YTh2N2 (P-3m1)
functional: DFT-r2SCAN
ΔH_f: -1.3 eV/atom

Pm-3m ScAl3(100) on Fd-3m NdPt2(100)
functional: r2SCAN+rVV10
interface separation energy: 3.32 J m⁻²
minimum interfacial distance: 2.43 Å
CPD: 0.14 eV

Ru3Pt2NiAl2 (P4/mmm)
functional: DFT-r2SCAN
volume: 13 Å³ per atom

chalcopyrite AgGaSe2 (I-42d)
functional: r2SCAN + spin-orbit coupling
remark: The undoped crystal's own electrons and holes change the coefficient by 10 μV/K or more up to 10¹⁸ per cm³ at 900 K, and the second set's often at heavier doping and lower temperature too. Those values hang on the gap, and on giving electrons and holes the same relaxation time. r2SCAN usually makes a gap too narrow. HSE06 gives these bands a gap of 1.37 eV
undoped conductivity σ along lattice vector a divided by scattering time τ at 600 K: 0.0014 ×10¹⁸ per Ω m s
undoped conductivity σ along lattice vector a divided by scattering time τ at 900 K: 0.040 ×10¹⁸ per Ω m s
c-axis electrical conductivity per relaxation time σ/τ of the undoped material at 600 K: 0.0016 ×10¹⁸ per Ω m s
c-axis electrical conductivity per relaxation time σ/τ of the undoped material at 900 K: 0.044 ×10¹⁸ per Ω m s

AgRb2SbS4 (#14)
functional: r2SCAN+rVV10
effective mass of electrons: 0.50 mₑ

ZrTi2Sr3O9 (#164), +1.2% (0001) biaxial strain
functional: G0W0+BSE
E_b (lowest direct exciton): 0.567 eV
E_opt (first bright exciton): 3.862 eV
refractive index at 589 nm including excitonic effects: 2.239

antifluorite Li2O(111) with a rhombohedral MgAl2Se4(0001) overlayer
functional: r2SCAN+rVV10
interface separation energy: 0.241 J m⁻²
minimum interfacial distance: 2.82 Å
interface dipole barrier: 0.0909 eV

AlPt4Ti3 (#51)
functional: DFT-r2SCAN
EFG tensor eigenvalue V_zz for Al: -0.56 ×10²¹ V/m²
η of the EFG at Al: 0.93
abs(C_Q) for Al: 2.00 MHz
highest pure quadrupole resonance frequency of aluminum: 0.535 MHz

hexagonal SrIn2P2(0001)/monoclinic HfSe3(001) heterojunction
functional: r2SCAN+rVV10 with HSE06 band edges
valence-band edge of SrIn2P2 above that of HfSe3: -0.292 eV
conduction-band edge of SrIn2P2 above that of HfSe3: -0.116 eV

GaCuAuSc(110) slab (#216), film 6.7 angstroms in thickness
functional: DFT-PBEsol
mean density of states in a window of roughly ±0.2 eV centred on E_F: 0.505 states/eV per atom

W2Zn2SrBa3O12 (#160), interstitial H atom (H_{i})
functional: r2SCAN with HSE06 band edges
remark: further charges may be stable
ZPL energy for hole capture by the 0 charge state: 3.66 eV
reorganisation energy λ for hole capture by a centre of charge 0: 0.98 eV
mean phonon energy ħω for hole capture at q = 0: 74 meV
lower-bound estimate of the Huang–Rhys parameter S for hole trapping in charge state 0: 13.2
classical energy barrier for hole capture by multiphonon emission at charge 0: 1.83 eV
PL peak position for radiative hole capture by the 0 charge state: 2.68 eV

RhMg3Ca (#11)
functional: DFT-r2SCAN
partial DOS of Ca 3d states at E_F per eV and Ca atom: 0.38
partial DOS of Rh 4d states at E_F per eV and Rh atom: 0.38

RbGaH2AsO4F3 (C2/c), holes
functional: r2SCAN + spin-orbit coupling
remark: The holes are so heavy that they may hop rather than move in bands, which the calculation assumes
maximum power factor divided by relaxation time at room temperature: 6.2 ×10¹⁰ W/(m K² s)
maximum power factor divided by relaxation time at 600 K: 6.1 ×10¹⁰ W/(m K² s)
maximum power factor divided by relaxation time at 900 K: 5.7 ×10¹⁰ W/(m K² s)

rhombohedral ZnSnF6(01-12) with a fcc Cu(110) overlayer
functional: r2SCAN+rVV10
minimum interfacial distance: 2.04 Å
interface dipole barrier: -1.24 eV

FeLiF6 (#102)
functional: DFT-HSE06
calculated E_g: 3.7 eV

Pa2Se4Cl (Ima2)
functional: r2SCAN+rVV10
EFG tensor eigenvalue V_zz for Cl: -8.16 ×10²¹ V/m²
η of the EFG at Cl: 0.12
abs(C_Q) for Cl: 16.1 MHz
highest pure quadrupole resonance frequency of chlorine: 8.08 MHz